Compound  Symmetry  Theory  ΔE<sub>f</sub> [eV atom⁻¹]  experimental value
B2 YRh  Pm-3m  vdW-DF-cx  -0.84  formation enthalpy -152 kJ/mol (298 K, high temperature calorimetry)
KLiSrI<sub>4</sub>  P2<sub>1</sub>/m  r²SCAN+rVV10  -1.69  -